PBEsol predicts that Si has a cell volume V of 160.6 Å³, a number of atoms in the cell of 8 and a volume per atom of 20.08 Å³.
PET-OMat-S (machine-learned potential) predicts that CoPdPt2Se6 in R-3 has a unit cell volume (hexagonal axes, Z = 3) of 626.5 Å³.
BLYP gives Si2Y in P6/mmm a cell volume (Z = 1) of 61.05 Å³ and a volume per atom of 20.35 Å³.
MACE-MPA-0 (machine-learned potential) gives MgZn2O3 in P63mc a unit cell volume of 147.9 Å³ and a number of atoms in the cell of 12.
LDA gives RuSc6Te2 in P-62m a unit cell volume (9 atoms) of 185.0 Å³.
PBEsol predicts that CoKSe2 in R-3m has a unit cell volume (hexagonal axes) of 246.3 Å³ and a number of atoms in the cell of 12.
PBEsol predicts that CuPdV3 in I4mm has a cell volume V of 129.4 Å³, a number of formula units Z of 2 and a volume per atom of 12.94 Å³.
PBEsol gives BaLa5Te8 in I-4 a unit-cell volume (28 atoms) of 890.9 Å³.
r2SCAN gives AuCo6Y12 in Im-3 a volume of the unit cell of 901.4 Å³ and a number of formula units Z of 2.
PBE gives H4K3Na in Pm-3m a unit cell volume of 166.4 Å³ and a number of atoms in the cell of 8.
PBE gives CaCs6P2Te in R-3m a volume of the unit cell (hexagonal axes, Z = 3) of 1627 Å³ and a volume per atom of 54.24 Å³.
r2SCAN predicts that KBa2AcF8 in I-4m2 has a conventional cell volume (24 atoms) of 458.4 Å³.
PBEsol predicts that rhombohedral BiAlO3 in R3c has a volume of the unit cell (hexagonal axes, Z = 6) of 329.9 Å³.
r2SCAN predicts that Mo9Ta2 in P-1 has a volume of the conventional unit cell (11 atoms) of 176.1 Å³ and a volume per atom of 16.01 Å³.
SOGGA predicts that AgSbTe2 in Cmmm has a unit cell volume (Z = 2) of 209.2 Å³.
r2SCAN+rVV10 gives Ag2GeMgTe4 in I-42m a unit-cell volume (16 atoms) of 503.2 Å³.
PET-OMat-S (machine-learned potential) predicts that MoW in R-3m has a unit-cell volume (hexagonal axes, 6 atoms) of 98.68 Å³.
PBEsol predicts that Ge2N4Si in Pm has a volume of the conventional unit cell of 163.7 Å³ and a number of atoms in the cell of 14.
r2SCAN+D3(BJ) gives Au2Ag in Cmcm a unit-cell volume (Z = 4) of 205.1 Å³ and a volume per atom of 17.09 Å³.
PBEsol gives NiPdV in P4/nmm a conventional cell volume (Z = 2) of 79.59 Å³.
r2SCAN, at 300 K with vibrations predicts that TbN in Fm-3m has a cell volume V of 120.8 Å³, a number of atoms in the cell of 8 and a volume per atom of 15.10 Å³.
PET-OMAD-S (machine-learned potential) predicts that Au4LaZn in F-43m has a unit cell volume of 476.4 Å³ and a number of atoms in the cell of 24.
PET-OMat-S (machine-learned potential) gives Sr2MgS3 in P-3m1 a unit-cell volume (Z = 1) of 145.6 Å³.
r2SCAN0 gives ThB2O5 in C2/c a cell volume (Z = 8) of 805.1 Å³ and a volume per atom of 12.58 Å³.